First-principles data

As incorporated on the Si sublattice in BaSi7P10 (space group P1) (at (0.41, 0.3, 0.74) on Wyckoff site 1a, growth optimized to form this defect) was studied in r2SCAN with HSE06 band edges, where its energy of defect formation with the Fermi level at the gap centre equals 0.92 eV.
Within r2SCAN+rVV10 with HSE06 band edges, P213 RuSi(110) on Fm-3m CaF2(110) is found to have a valence band step from the substrate to the film of 6.01 eV and a conduction band step from the substrate to the film of -2.78 eV.
Within r2SCAN, Ho2HgO4 (space group C2/m) (temp. 600 K) is found to have a phonon thermal conductivity in the a direction inside one 100 nm grain of 2.3 W/(m K), a lattice contribution to the thermal conductivity along b within one grain of size 100 nm of 1.9 W/(m K) and a lattice thermal conductivity along the c axis within a single 100 nm grain of 2.1 W/(m K).
Within r2SCAN, La2Ru2Sn2N (space group C2/m) is found to have a modulus of rigidity of 41.0 GPa, a modulus of elasticity in tension of 107 GPa, a Poisson coefficient of 0.30, a mass density of 7.96 g/cm^3, a bulk modulus under hydrostatic loading of 90.4 GPa and a universal anisotropy index A^U of 0.77.
Within r2SCAN+rVV10, a-Hf0.7Ga0.3O1.85 (remark: a learned potential made the glass; this method failed its lab check; its conductivities tend to be low) is found to have a κAF(100 K) of 0.401 W/(m K), a κAF(150 K) of 0.550 W/(m K), a κAF(200 K) of 0.661 W/(m K), a κAF(250 K) of 0.742 W/(m K), a κAF(400 K) of 0.876 W/(m K) and a κAF(500 K) of 0.917 W/(m K).
Within r2SCAN+rVV10, the 155Gd Mössbauer spectrum of C2H7GdO8S (space group P-1) is found to have a δ(Gd) relative to the SmPd3 source of 0.62 mm/s, a gadolinium nuclear quadrupole coupling e²Qq of 2.43 mm/s, a gadolinium electric field gradient (Vzz) of 5.53 ×10²¹ V/m² and a ηQ(Gd) of 0.48.
α-NdB3O6 was studied in r2SCAN shifted to the HSE06 gap (remark: 4f levels left out), where its direct optical absorption onset E_onset at 1 μm⁻¹ equals 7.63 eV, its calculated offset of the absorption onset above the band gap equals 0.25 eV, its direct optical absorption onset E_onset at 10 μm⁻¹ equals 8.33 eV, its absorption coefficient at 589 nm from direct transitions equals 0.00 per μm and its ideal solar cell efficiency η (thickness L = 0.5 μm, direct absorption) equals 0.0 %.
Sr2AlSi3 (space group Imm2) was studied in r2SCAN, where its avg. Bader charge (Sr) equals 1.33 e, its avg. Bader charge (Al) equals 0.99 e and its avg. Bader charge (Si) equals -1.21 e.
Within r2SCAN, Ta4PtC2 (space group Cmcm) is found to have an ε″ (interband, 0.5 eV) of 79, an ε″ (interband, 0.75 eV) of 62, an ε″ (interband, 1 eV) of 47, an ε″ (interband, 1.25 eV) of 38, an ε″ (interband, 1.5 eV) of 29 and an ε″ (interband, 2 eV) of 21.
Cr4SnS8 (space group F-43m) (spin arrangement: tetrahedral) was studied in HSE06, where its calculated band gap equals 0.66 eV.
Electron carriers in Ba2V2O7 (space group P-1) was studied in HSE06 + SOC (remark: The electrons are so heavy that they may hop rather than move in bands, which the calculation assumes), where its thermopower at 900 K for a doping level of 1e+18 cm⁻³ equals -824 μV K⁻¹, its thermopower at 900 K for a doping level of 1e+19 cm⁻³ equals -626 μV K⁻¹, its thermopower at 900 K for a doping level of 1e+20 cm⁻³ equals -427 μV K⁻¹ and its thermopower at 900 K for a doping level of 1e+21 cm⁻³ equals -228 μV K⁻¹.
Within r2SCAN and r2SCAN+rVV10, InSb3Se6 (space group P21/m) is found to have an ωLO,max of 229 cm⁻¹.
Within PBEsol, KHS (space group P21/m) (biaxial ε∥ = +1.2%, (001) plane) is found to have a lowest zone-center optical phonon frequency (negative if imaginary) of 47.34 cm⁻¹, an orientationally averaged electronic relative permittivity εr,∞ of 2.945 and a n∞ (orientational average) of 1.716.
artroeite (PbAl(OH)2F3) was studied in r2SCAN+rVV10, where its hole eff. mass (10° from bc-plane normal) equals 1.4 m_0, its effective hole mass along a direction 16 degrees from the crystallographic b axis equals 6.7 m_0 and its m* of holes at 14° from the normal to (001) equals 13 m_0.
Within r2SCANh, Ag11CuAl12Se12S12 (space group P1) is found to have a calculated band gap including spin-orbit coupling of 2.59 eV, a mass density of 4.46 g/cm^3 and an E_compound − E_competing phases of 9 meV per atom.
Within r2SCAN-L, Cs2AuF (space group R-3m) is found to have an electron effective mass m* of 0.47 m_0.